Computed values

cubic Mg2Si / mBEEF / conventional cell volume: 249.6 Å³ / number of formula units Z: 4
NbMo3Se8 in Pmm2 / GFN1-xTB (tight binding) (remark: doubtful: it relaxed to a cell whose proportions differ from the given one's by over 8%) / volume of the conventional unit cell (12 atoms): 230.7 Å³ / volume per atom: 19.22 Å³
TlKHgTe in F-43m / DFT-PBEsol / unit cell volume (16 atoms): 509.5 Å³ / volume per atom: 31.84 Å³
alpha-MnTe / DFT-PBE (remark: not the ground state) / volume of the unit cell: 91.31 Å³ / number of atoms in the cell: 4
Al2B2P3Sb in R3m / DFT-PBEsol / volume of the conventional unit cell (hexagonal axes): 421.5 Å³ / number of formula units Z: 3 / volume per atom: 17.56 Å³
LaAlO3 in I4/mcm / DFT-PBE / unit cell volume (20 atoms): 223.0 Å³ / volume per atom: 11.15 Å³
InSn2Te4 in I-42d / DFT (r2SCAN) / unit cell volume: 976.9 Å³ / number of atoms in the cell: 28
Au10InBi in C2 / DFT-PBEsol / volume of the conventional unit cell: 440.9 Å³ / number of atoms in the cell: 24 / volume per atom: 18.37 Å³
Ra5Sc4O11 in Cmce / DFT (r2SCAN) / volume of the conventional unit cell (Z = 8): 2758 Å³
In2AlGaN3P in Cm / DFT-PBEsol / cell volume V (16 atoms): 242.6 Å³
Sc3Ir2Ga in P4/mmm / hybrid DFT (HSE06) / volume of the conventional unit cell (6 atoms): 103.1 Å³ / volume per atom: 17.19 Å³
Zr2VCo2Cu in P-1 / DFT (r2SCAN) / unit cell volume (Z = 1): 86.90 Å³
CsKLiInCl6 in P3m1 / DFT-PBEsol / cell volume V: 273.3 Å³ / number of formula units Z: 1
TiCuSn in P6_3mc / r2SCAN+rVV10 / unit-cell volume: 210.8 Å³ / number of formula units Z: 4
Sc3AlN4 in Cmmm / DFT-PBEsol / cell volume: 168.5 Å³ / number of formula units Z: 2 / volume per atom: 10.53 Å³
RbAu in Pm-3m / r2SCAN+rVV10 / unit cell volume (Z = 1): 65.36 Å³ / volume per atom: 32.68 Å³
CaGeO3 in R-3 / DFT (r2SCAN) / volume of the unit cell (hexagonal axes): 349.8 Å³ / number of atoms in the cell: 30
In4As3N in P-43m / DFT-PBE / conventional cell volume: 203.9 Å³ / number of formula units Z: 1
Al2CF2 in P-3m1 / DFT-PBEsol / cell volume: 56.65 Å³ / number of formula units Z: 1 / volume per atom: 11.33 Å³
TlPb2NpBr8 in P2/m / r2SCAN+U / cell volume (12 atoms): 460.2 Å³
SrRh6B4 in P6/mmm / DFT (r2SCAN) / unit-cell volume: 154.7 Å³ / number of formula units Z: 1
La4AsSe7 in P-4m2 / DFT-PBEsol / volume of the conventional unit cell: 295.8 Å³ / number of atoms in the cell: 12 / volume per atom: 24.65 Å³
Mg5Pd in P4/mmm / DFT (r2SCAN) / conventional cell volume: 120.7 Å³ / number of atoms in the cell: 6
MgPb4S3Se2 in I4/mmm / DFT-PBEsol / conventional cell volume (20 atoms): 512.2 Å³